Calculated properties

* CsAu(NH3) [C2/c]: r²SCAN + spin-orbit coupling (remark: The undoped crystal's own electrons and holes change the coefficient by 10 μV/K or more up to 10¹⁸ per cm³ at 900 K, and the second set's often at heavier doping and lower temperature too. Those values hang on the gap, and on giving electrons and holes the same relaxation time. r2SCAN usually makes a gap too narrow. HSE06 gives these bands a gap of 1.08 eV) intrinsic S at 600 K -96 uV/K, intrinsic S at 900 K -94 uV/K
* manganese thiogallate (MnGa2S4) [No. 6]: r²SCAN Mn 3d electron count per atom (filled states) 5.3, occupied Mn 3d band centre relative to the VBM -3.20 eV, Ga 4s electron count per atom (filled states) 1.0, occupied Ga 4s band centre relative to the VBM -8.14 eV, Ga 4p electron count per atom (filled states) 1.7, S 3p electron count per atom (filled states) 4.7
* Al2Ge2O7 [No. 15]: GGA-PBEsol modulus of elasticity in shear 60 GPa, modulus of elasticity 153 GPa
* Sr2CoAuN (strontium cobalt gold nitride) [No. 123], (110) facet, terminated by a half layer of Sr over CoAuN: r²SCAN on-site magnetic moment μ of the outermost Co atoms 1.41 Bohr magnetons